Computed values

Q: What does DFT (r2SCAN) give for a C–Zn defect pair (C_P–Zn_In) in zinc-blende InP [F4̄3m]?
A: The E(-1/-2) - E_VBM is 0.17 eV.

Q: What does r2SCAN with HSE06 band edges give for a Br substitutional on S in monoclinic RbBS₃ [P2₁/c] (site 4e at 0.06 0.7 0.87) (remark: further charges may be stable)?
A: The E(+1/-1) - E_VBM is 1.44 eV and the E_CBM - E(+1/-1) is 2.03 eV.

Task: estimate the hybrid DFT (HSE06) result for a Bi-on-Nd antisite defect in tetragonal NdBi₂O₄I [P4/mmm] (remark: further charges may be stable; 4f levels left out).
Answer: E(+2/0) - E_VBM 0.02 eV and E_CBM - E(+2/0) 2.02 eV

Q: What does DD-RSH-CAM give for a Nb substitutional on Ti in orthorhombic Ti₃GeO₈ [C222] (site 4k at 0.25 0.25 0.75) (remark: further charges may be stable)?
A: The E(+1/0) - E_VBM is 4.47 eV.

Q: What does PBE0 give for N on O's site next to P on Si's site in ZrSiO4 [I41/amd]?
A: The E(+2/+1) - E_VBM is 1.44 eV, the E(+1/0) - E_VBM is 2.08 eV and the E(0/-2) - E_VBM is 6.41 eV.

Task: estimate the hybrid DFT (HSE06) result for an O substitutional on F in rhombohedral ScRhF₆ [R3̄].
Answer: E(+1/0) - E_VBM 0.72 eV, E_CBM - E(+1/0) 3.60 eV, E(0/-1) - E_VBM 2.68 eV and E_CBM - E(0/-1) 1.64 eV

Task: estimate the hybrid DFT (HSE06) result for a Si substitutional on Al in monoclinic BaAlNbO₅ [C2/c] (remark: further charges may be stable).
Answer: E(+1/0) - E_VBM 3.98 eV and E_CBM - E(+1/0) 0.50 eV

Task: estimate the hybrid DFT (HSE06) result for F on O's site in C28H20Br2HgN8O2 [P-1] (remark: further charges may be stable).
Answer: E(+1/0) - E_VBM 0.93 eV and E_CBM - E(+1/0) 1.57 eV

Task: estimate the r2SCAN with HSE06 band edges result for Al on Sn's site in AlSnSbO6 [P-31c] (remark: further charges may be stable).
Answer: E(0/-1) - E_VBM 1.42 eV and E_CBM - E(0/-1) 2.15 eV

Task: estimate the r2SCAN with HSE06 band edges result for an Al monovacancy in tetragonal Ti₂Pd₂AlSb [I4̄2d].
Answer: E(0/-1) - E_VBM 0.79 eV and E_CBM - E(0/-1) 0.07 eV

Task: estimate the DFT (r2SCAN) result for a Hf–Mg defect pair (Hf_Si–Mg_Si) in beta-Si₃N₄.
Answer: E(0/-1) - E_VBM -0.05 eV and E(-1/-2) - E_VBM 1.03 eV

Task: estimate the DD-RSH-CAM result for an O monovacancy in moganite (SiO₂) (site 8f at 0.21 0.43 0.69) (remark: further charges may be stable).
Answer: E(+2/0) - E_VBM 4.56 eV and E_CBM - E(+2/0) 6.32 eV

Q: What does hybrid DFT (HSE06) give for an Ag self-interstitial in orthorhombic YAgSe₂ [P2₁2₁2₁]?
A: The E(+1/0) - E_VBM is 2.01 eV and the E_CBM - E(+1/0) is 0.05 eV.

Q: What does r2SCAN with HSE06 band edges give for F on O's site in Ba3ZnNb2O9 [P-3m1] (site 6i at 0.17 0.83 0.68) (remark: further charges may be stable)?
A: The E(+1/0) - E_VBM is 3.92 eV.

Q: What does PBE0 give for Si on Zr's site next to Y on Zr's site in monoclinic ZrO2 [P21/c]?
A: The E(0/-1) - E_VBM is 1.21 eV.

Task: estimate the r2SCAN with HSE06 band edges result for a Ca monovacancy in monoclinic ordered CaSe₀.₂S₀.₈ [C2/m] (site 2a at 0 0 0).
Answer: E(-1/-2) - E_VBM 0.69 eV and E_CBM - E(-1/-2) 2.54 eV